DFT results

With r²SCAN+rVV10 and r²SCAN, we obtain for Sr6N2Te3 in R-3c a vibrational frequency with the highest IR intensity of 369 cm^-1, an integrated IR intensity (strongest peak) of 2710 km/mol, an IR intensity summed over all modes of 6713 km/mol and a maximum polar LO phonon wavenumber of 463 cm^-1.
Calculations on CuMnVO4 in Cmcm with r²SCAN+U and HSE06 yield a vibrational frequency with the highest IR intensity of 796 cm^-1, an integrated IR intensity (strongest peak) of 1378 km/mol, an IR intensity summed over all modes of 4948 km/mol and a maximum polar LO phonon wavenumber of 885 cm^-1.